PBE predicts that MgCd5O6 (Cm) has a cell volume V of 388.1 Å³, a number of formula units Z of 2 and a volume per atom of 16.17 Å³.
PBE gives Tm5Re2O12 (C2/m) a cell volume V of 487.2 Å³ and a number of atoms in the cell of 38.
r2SCAN+D3(BJ) gives K3ZnF6 (P-1) a cell volume V of 160.1 Å³, a number of atoms in the cell of 10 and a volume per atom of 16.01 Å³.
r2SCAN predicts that YCu3O3 (P2/c) has a cell volume V of 380.2 Å³ and a number of atoms in the cell of 28.